HgSeO₂F (P1̄) / r2SCAN+rVV10 / unit cell volume (10 atoms): 172.8 Å³
InCaBr₃ (Cmcm) / r2SCAN+rVV10 / unit cell volume (Z = 4): 634.0 Å³ / volume per atom: 31.70 Å³
CoP₂ (P2₁2₁2) / DFT-r2SCAN / unit cell volume (Z = 4): 155.8 Å³
CdZnO₂ (P4̄m2) / WC / unit cell volume: 55.36 Å³ / number of formula units Z: 1 / volume per atom: 13.84 Å³
AgOsTaO₆ (P312) / DFT-r2SCAN / unit cell volume: 113.7 Å³ / number of atoms in the cell: 9 / volume per atom: 12.63 Å³
Al₁₂CuMg₁₆ (Cm) / DFT-r2SCAN / unit cell volume: 1121 Å³ / number of formula units Z: 2
ScCuTe₂ (I4̄2d) / DFT-r2SCAN / unit cell volume (16 atoms): 486.9 Å³
VIr2 (P4/mmm) / DFT-r2SCAN / unit cell volume: 165.2 Å³ / number of atoms in the cell: 12 / volume per atom: 13.77 Å³
Mn₂OF₃ (P1̄) / r2SCAN+U / unit cell volume: 133.1 Å³ / number of formula units Z: 2
Ni₂PdPtFe₄ (Cmmm) / DFT-PBEsol / unit cell volume (16 atoms): 193.3 Å³
InKSb₂ (P4₂/mnm) / r2SCAN+rVV10 / unit cell volume (Z = 4): 582.4 Å³
Ba2Ca2Ag4As3P (Cm) / DFT-PBEsol / unit cell volume: 564.9 Å³ / number of formula units Z: 2